Computed values

According to PET-OMat-S (machine-learned potential), CdAl2O4 (Imma) has a conventional cell volume (28 atoms) of 305.7 Å³.

According to r²SCAN+D3(BJ), NdHI2 (#194) has a volume of the unit cell (Z = 2) of 226.6 Å³.

At the r²SCAN+rVV10 level, ScAl3C3 (Pnma) shows a volume of the unit cell of 323.1 Å³ and a number of atoms in the cell of 28.

At the r²SCAN level, PbNaSeI (#160) shows a cell volume V (hexagonal axes) of 381.6 Å³, a number of formula units Z of 3 and a volume per atom of 31.80 Å³.

According to vdW-DF2, Sc4AsSe3 (#65) has a conventional cell volume (16 atoms) of 356.3 Å³.

At the r²SCAN+rVV10 level, Cr2PtRb2Te4 (#69) shows a unit cell volume of 1133 Å³ and a number of atoms in the cell of 36.

According to optB88-vdW, Ag2Na4PSb (#38) has a conventional cell volume of 384.7 Å³, a number of formula units Z of 2 and a volume per atom of 24.04 Å³.

According to GGA-PBEsol, cubic potassium cobalt trifluoride has a unit cell volume (Z = 1) of 65.04 Å³.

At the MACE-MPA-0 (machine-learned potential) level, ZrMo5Ge2 (P-4m2) shows a conventional cell volume of 128.9 Å³ and a number of formula units Z of 1.

At the r²SCAN level, Ag2BaSiS4 (#23) shows a cell volume V (Z = 2) of 371.0 Å³.

At the r²SCAN level, MoCo (Pm-3m) (remark: not the ground state) shows a unit-cell volume of 26.91 Å³ and a number of atoms in the cell of 2.

At the GGA-PBEsol level, BiNa2Cs (#225) shows a cell volume V of 536.2 Å³ and a number of atoms in the cell of 16.

At the PBEsol+D3(BJ) level, InCuSiTe4 (#82) shows a unit cell volume (Z = 2) of 399.5 Å³ and a volume per atom of 28.54 Å³.

According to r²SCAN, SnNiPt2 (#139) has a cell volume V (Z = 2) of 121.3 Å³ and a volume per atom of 15.16 Å³.

At the r²SCAN level, Mo3B2 (#127) shows a volume of the conventional unit cell of 113.6 Å³, a number of formula units Z of 2 and a volume per atom of 11.36 Å³.

According to GGA-PBE, ordered KBa1.5Ca1.5 (#160) has a unit-cell volume (hexagonal axes, 24 atoms) of 1351 Å³ and a volume per atom of 56.30 Å³.

At the r²SCAN level, hexagonal tungstic oxide (#191) shows a cell volume V (Z = 3) of 179.2 Å³ and a volume per atom of 14.93 Å³.

At the GGA-PBEsol level, BiSnAu (#156) shows a volume of the conventional unit cell (Z = 1) of 78.11 Å³ and a volume per atom of 26.04 Å³.

At the HSE level, YKSe2 (#164) shows a cell volume of 118.0 Å³ and a number of atoms in the cell of 4.

At the GGA-PBE level, InIrCe (#189) shows a unit cell volume (9 atoms) of 200.0 Å³.

At the GGA-PBEsol level, MoW2O9 (#65) shows a cell volume V (24 atoms) of 360.5 Å³.

At the RPBE level, LiRbFBr (#160) shows a unit cell volume (hexagonal axes, 12 atoms) of 319.6 Å³ and a volume per atom of 26.63 Å³.

According to r²SCAN+D4+SOC, Ba3Na3AsSb2 (#189) has a unit-cell volume of 303.2 Å³ and a number of formula units Z of 1.

At the GGA-PBEsol level, Ti5Ni3 (P4/mmm) shows a conventional cell volume of 111.3 Å³ and a number of formula units Z of 1.

At the N12 level, V2NbSi6 (#21) shows a volume of the unit cell of 238.2 Å³ and a number of formula units Z of 2.

At the GGA-PBEsol level, Au5LaF8 (#119) shows a conventional cell volume (28 atoms) of 531.9 Å³.

According to r²SCAN, Ta2RuPd (P4/mmm) has a unit-cell volume (Z = 1) of 64.04 Å³.

At the PET-MAD-S 1.6 (machine-learned potential) level, Nb4C3N (#221) shows a cell volume of 90.28 Å³, a number of formula units Z of 1 and a volume per atom of 11.28 Å³.

At the GGA-PBE level, Au2SiP2 (#63) shows a unit-cell volume (20 atoms) of 403.7 Å³.

According to r²SCAN, ScYOSe2 (#129) has a cell volume of 206.7 Å³ and a number of atoms in the cell of 10.

At the r²SCAN level, Co5Ta3B2 (#127) shows a unit cell volume (20 atoms) of 230.2 Å³.

At the r²SCAN level, CuIn5S8 (F-43m) shows a unit cell volume of 1235 Å³, a number of formula units Z of 4 and a volume per atom of 22.05 Å³.